First-principles data

cubic CsRbTiCl6 (F-43m, No. 216) | DFT-LDA | cell volume (36 atoms) 923.0 Å³
In4AlGaSb6 (P3m1) | PET-MAD-S 1.6 (machine-learned potential) | cell volume 792.6 Å³ | number of atoms in the cell 24
monoclinic Y6Cu6In2Ge (C2/m, No. 12) | GGA-PBEsol | cell volume (30 atoms) 600.7 Å³
rock salt ZnO (Fm-3m, No. 225) | MACE-MPA-0+D3(BJ) (machine-learned potential) | cell volume (8 atoms) 79.62 Å³
rhombohedral ZnBeTe2 (R3m, No. 160) | r²SCAN+rVV10 | cell volume (hexagonal axes) 303.2 Å³ | number of formula units Z 3
LiNbO2 (P63/mmc) | GGA-PBE | cell volume 77.64 Å³ | number of formula units Z 2 | volume per atom 9.705 Å³
hexagonal BiSbNi2 (P-6m2, No. 187) | GGA-PBEsol | cell volume 71.41 Å³ | number of atoms in the cell 4
monoclinic K3CdB5O10 (P21/c, No. 14) | HSE06 hybrid DFT (remark: it relaxed far from the starting structure) | cell volume 1107 Å³ | number of atoms in the cell 76 | volume per atom 14.57 Å³
tetragonal Hf2Au3Rh (P4mm, No. 99) | MACE-MPA-0 (machine-learned potential) | cell volume (6 atoms) 108.6 Å³
trigonal Na5Bi6Te12 (P-3m1, No. 164) | r²SCAN+rVV10 | cell volume (Z = 1) 750.0 Å³ | volume per atom 32.61 Å³
rhombohedral ordered LiTa0.5Nb0.5O3 (R-3, No. 148) | GGA-PBEsol | cell volume (hexagonal axes, 30 atoms) 316.6 Å³
tetragonal TiPd (P4/nmm, No. 129) | PET-MAD-S 1.6 (machine-learned potential) | cell volume 62.93 Å³ | number of formula units Z 2
monoclinic Rb2CdZn2O4 (C2/m, No. 12) | MACE-MPA-0+D3(BJ) (machine-learned potential) | cell volume (18 atoms) 291.0 Å³
tetragonal NbO2F (P4/mmm, No. 123) | GGA-PBE | cell volume 62.20 Å³ | number of formula units Z 1 | volume per atom 15.55 Å³
Y5SiS4 (I4/m) | r2SCAN meta-GGA | cell volume 440.2 Å³ | number of formula units Z 2
PtCu (Pm-3m) | PET-OMat-S (machine-learned potential) | cell volume 27.46 Å³ | number of atoms in the cell 2
LiF (P63/mmc) | r2SCAN meta-GGA | cell volume (4 atoms) 37.28 Å³ | volume per atom 9.320 Å³
trigonal Ge2Te3 (P-31m, No. 162) | r2SCAN meta-GGA | cell volume (10 atoms) 365.9 Å³
1T-SnSeS | r²SCAN+rVV10 | cell volume (Z = 1) 74.01 Å³
orthorhombic Ag3Pd5 (Imm2, No. 44) | r2SCAN meta-GGA | cell volume 251.8 Å³ | number of formula units Z 2 | volume per atom 15.74 Å³
monoclinic AuCu7O4 (P2/m, No. 10) | MACE-MPA-0+D3(BJ) (machine-learned potential) | cell volume (Z = 1) 158.4 Å³
Hf2TeSH2Br2 (Pm) | HSE06+D3 | cell volume 156.6 Å³ | number of formula units Z 1 | volume per atom 19.58 Å³
rhombohedral ScRh4In3 (R-3m, No. 166) | GGA-PBEsol | cell volume (hexagonal axes, Z = 3) 387.1 Å³
rhombohedral Pb2SSe (R-3m, No. 166) | GGA-PBEsol | cell volume (hexagonal axes) 324.4 Å³ | number of formula units Z 3
trigonal ordered Hg0.25Mg0.75S0.75Te0.25 (P3m1, No. 156) | r2SCAN meta-GGA | cell volume 207.9 Å³ | number of atoms in the cell 8
Nb4C3 (Cmmm) | r2SCAN meta-GGA | cell volume 176.0 Å³ | number of formula units Z 2
monoclinic Nb3SI7 (P21/c, No. 14) | r²SCAN+rVV10 | cell volume (44 atoms) 1514 Å³
tetragonal PtPd6Au (P4/mmm, No. 123) | GGA-PBEsol | cell volume (Z = 1) 119.3 Å³
Li5Ni3O8 (C2/m) | r2SCAN meta-GGA | cell volume 255.4 Å³ | number of formula units Z 2
rhombohedral ordered BaSn0.5Ge0.5O3 (R-3m, No. 166) | r2SCAN meta-GGA | cell volume (hexagonal axes, 90 atoms) 1226 Å³
orthorhombic GaB3Sb4 (Pmm2, No. 25) | PET-OMat-S (machine-learned potential) | cell volume 167.0 Å³ | number of formula units Z 1
wolframite-type ScNbO4 (P2/c) | SevenNet-l3i5+D3(BJ) (machine-learned potential) | cell volume (Z = 2) 142.3 Å³ | volume per atom 11.86 Å³